DFT results

DFT (r2SCAN) run on rhombohedral RuPdO₂ (R3̄m) (remark: doubtful: two programs disagree under PBEsol) finished: ρ = 8.664 g/cm^3, mean bond length between the Ru site and its 6 nearest neighbours = 2.046 Å
DFT (r2SCAN) run on tetragonal CeFeSiN (P4/nmm) finished: avg. Bader vol. (Ce) = 18.4 Å^3, avg. Bader vol. (Fe) = 13.1 Å^3, avg. Bader vol. (Si) = 13.4 Å^3, avg. Bader vol. (N) = 14.7 Å^3